crystal	symmetry	system	functional	remark	result
BaYCuSe3	Cmcm, No. 63	point defect V_Se, 8f site at (0, 0.36, 0.56)	r²SCAN+rVV10 with HSE06 band edges	further charges may be stable	transition level above valence band (+2/+1) 0.92 eV; transition level below conduction band (+2/+1) 0.86 eV; transition level above valence band (+1/0) 1.16 eV; transition level below conduction band (+1/0) 0.62 eV
CaCoN	P4_2/mmc, No. 131	-	DFT (r2SCAN)	-	density 4.20 g/cm³; energy above competing phases -21 meV/atom; cohesive energy 4.58 eV/atom
SrAl2Si2	Pnma, No. 62	-	DFT (r2SCAN)	-	plasma frequency 0.84 eV; rms Fermi velocity 3.11 ×10⁵ m/s; resistivity times mean free path 237 ×10⁻¹⁶ Ω m²; lowest plasma frequency 0.47 eV; highest plasma frequency 1.17 eV; resistivity times mean free path along best axis 137 ×10⁻¹⁶ Ω m²
Li18CaMg2Hf6Zr6N24	C2/m, No. 12	-	hybrid DFT (HSE06)	-	calculated band gap with spin-orbit coupling 2.00 eV
Y6NiBr10	P-1	-	r²SCAN+rVV10	-	elastic constant (C11) 53.3 GPa; elastic constant (C12) 11.2 GPa; elastic constant (C13) 9.6 GPa; elastic constant (C22) 56.2 GPa; elastic constant (C23) 12.1 GPa; elastic constant (C33) 46.9 GPa
GeSb2Se4	R3m, No. 160	calculated at 300 K	r²SCAN+rVV10	-	frequency below which heat is carried in 100 nm grains (50%) 52 cm-1; frequency below which heat is carried in 100 nm grains (90%) 107 cm-1
Fr3K2H5	C2/m	-	DFT (r2SCAN)	-	r2SCAN gap without the coupling 2.55 eV
a-(In2O3)0.333(ZnO)0.667	-	-	r²SCAN+rVV10	a learned potential made the glass	mean Born charge (In) 3.21 e; mean Born charge (O) -2.13 e; mean Born charge (Zn) 2.13 e